Computed values

Calculations on scandium platinum phosphide (ScPtP) (F-43m, no. 216) with r²SCAN yield a unit cell volume (Z = 4) of 216.5 Å³. With r²SCAN, we obtain for tantalum tin germanide (Ta₅Sn₂Ge) (I4/mcm, no. 140) a unit cell volume of 578.2 Å³, a number of formula units Z of 4 and a volume per atom of 18.07 Å³. Calculations on ZnSiO3 (Pnma) with SevenNet-0 (machine-learned potential) yield a unit cell volume of 171.2 Å³ and a number of atoms in the cell of 20. With Stillinger-Weber (force field), we obtain for CdZn3S3Te (Imm2) a unit cell volume of 744.1 Å³, a number of atoms in the cell of 32 and a volume per atom of 23.25 Å³. With PET-OMat-S (machine-learned potential), we obtain for CuPd₂Sn intermetallic (Fm-3m, no. 225) a unit cell volume (16 atoms) of 252.7 Å³. Calculations on MgGePAs (I2₁2₁2₁, no. 24) with LDA yield a unit cell volume of 362.9 Å³, a number of atoms in the cell of 16 and a volume per atom of 22.68 Å³. Calculations on MgFePt₂ intermetallic (P4/mmm, no. 123) with r²SCAN yield a unit cell volume of 58.86 Å³ and a number of formula units Z of 1. Calculations on NbCu3Al (Cmcm) with HSE yield a unit cell volume of 272.4 Å³ and a number of formula units Z of 4. Calculations on sodium strontium beryllium fluoride (Na₂SrBe₂F₈) (R-3m, no. 166) with r²SCAN yield a unit cell volume (hexagonal axes) of 442.1 Å³ and a number of atoms in the cell of 39. With rev-vdW-DF2, we obtain for Bi₃S₃O₂ (I4/mmm, no. 139) a unit cell volume of 666.9 Å³ and a number of atoms in the cell of 32. Calculations on copper cobalt oxide (CuCo₃O₄) (I4/mcm, no. 140) with r²SCAN+U yield a unit cell volume of 309.4 Å³ and a number of atoms in the cell of 32. Calculations on V2O5 (I41) with r²SCAN+U yield a unit cell volume of 654.4 Å³ and a number of atoms in the cell of 28. Calculations on barium copper cadmium sulfide (Ba₂Cu₂Cd₂S₅) (C2/m, no. 12) with r²SCAN yield a unit cell volume of 509.3 Å³ and a number of formula units Z of 2. With r²SCAN, we obtain for CrFe₄Ir intermetallic (F-43m, no. 216) a unit cell volume (Z = 4) of 302.9 Å³. Calculations on spinel iron orthogermanate with r²SCAN+D3 (remark: D3 may have made this false) yield a unit cell volume of 584.6 Å³ and a number of atoms in the cell of 56. Calculations on V₆MoMn intermetallic (P4/mmm, no. 123) with r²SCAN yield a unit cell volume (8 atoms) of 106.6 Å³.